DFT results

BiCdSe2I (space group C2/m, no. 12); HSE06 with spin–orbit coupling; thermopower S (undoped, best-conducting direction, 900 K) -603 μV/K; intrinsic S at T = 900 K along the principal axis with the second-largest σ 489 μV/K; Seebeck coefficient S of the undoped material at 900 K along the principal axis of lowest conductivity 197 μV/K